CdIn6O12Sr3Te [R3m] / PBEsol / volume of the unit cell (hexagonal axes): 1520 Å³ / number of formula units Z: 3
Ni2Pd4Si3 [Amm2] / MACE-MPA-0 (machine-learned potential) / volume of the unit cell (18 atoms): 239.7 Å³
F5GeSb [P1] / rev-vdW-DF2 / volume of the unit cell (Z = 2): 223.8 Å³
B3SSe2 [P-3m1] / r2SCAN+rVV10 / volume of the unit cell: 184.8 Å³ / number of formula units Z: 2